{"formula": "tetragonal Ta2Ga", "sg": "I4/mcm", "xc": "r²SCAN", "unit cell volume (12 atoms) [Å³]": 200.8}
{"formula": "tetragonal Pa4N5Te3", "sg": "P4/nmm", "xc": "r²SCAN", "unit cell volume [Å³]": 458.9, "number of formula units Z": 2}
{"formula": "cubic caesium calcium bromide", "xc": "PET-OMat-S (machine-learned potential)", "volume of the unit cell [Å³]": 192.2, "number of formula units Z": 1}
{"formula": "tetragonal lutetium tantalate (LuTaO4)", "sg": "P-4m2", "xc": "DFT-LDA", "unit-cell volume [Å³]": 63.39, "number of formula units Z": 1, "volume per atom [Å³]": 10.57}
{"formula": "tetragonal Mg4As2O", "sg": "I4/mmm", "xc": "TPSS", "cell volume [Å³]": 235.1, "number of atoms in the cell": 14}
{"formula": "tetragonal KNi2Se2", "sg": "I4/mmm", "xc": "r2SCAN+rVV10", "unit cell volume (10 atoms) [Å³]": 196.9}
{"formula": "BaTa2Sb2O11", "sg": "Cm", "xc": "SevenNet-0 (machine-learned potential)", "unit cell volume (Z = 2) [Å³]": 552.4}
{"formula": "orthorhombic Sr3Cu3Zn", "sg": "Cmcm", "xc": "r²SCAN", "unit-cell volume (28 atoms) [Å³]": 697.8}